First-principles data

CaRh₂Zn₃ [No. 191]
functional: r2SCAN
real part of the dielectric constant at a wavelength of 633 nm: -2.6
imaginary permittivity ε″ at 633 nm: 11

Ca3Pd3Al8 [C2/m]
functional: r2SCAN
real part of the dielectric constant at a wavelength of 633 nm: -5.6
imaginary permittivity ε″ at 633 nm: 23